Crystal & Symmetry & Method & Result \\
\hline
tetragonal GaLiSi2N4 & I-4 & HSE & volume of the unit cell (16 atoms) 156.8 Å³ \\
D024 Pd3Hf & P6_3/mmc & r²SCAN & volume of the unit cell (16 atoms) 252.5 Å³ \\
rhombohedral Al6B19O30N5 & R3m & r²SCAN & volume of the unit cell (hexagonal axes, Z = 3) 1386 Å³ \\
trigonal Sn2MnMo3C2 & P3m1 & PET-OMat-S (machine-learned potential) & volume of the unit cell (Z = 1) 114.5 Å³ \\